First-principles data

Ba2FeNbO6 (P4/mmm), P4/mmm order with 33% unlike pairs by mBEEF (remark: doubtful: it includes the strain energy of another functional's geometry) → energy relative to the Fm-3m ordering 32.48 meV per atom
Ba2MgO6W (P4/mmm), P4/mmm atomic arrangement with 33% mixed pairs by r²SCAN → energy relative to the Fm-3m ordering 208.3 meV per atom